Calculated properties

* 2H-AuAlO<sub>2</sub> (space group P6<sub>3</sub>/mmc, #194): r2SCANh calculated minimum direct energy gap 2.67 eV, density 9.61 g cm⁻³, decomposition energy ΔE<sub>d</sub> (compound minus competing phases) 14 meV/atom